DFT results

Sr4P2Se (space group Fd-3m); r²SCAN+rVV10; K_0: 35 GPa
ordered ZrPtSn0.25Ge0.25Si0.5 (space group Pm), uniaxial ε_[001] = +2.4%, ε_⊥ = 0; evGW@r²SCAN; theoretical direct gap E_g,dir: 1.464 eV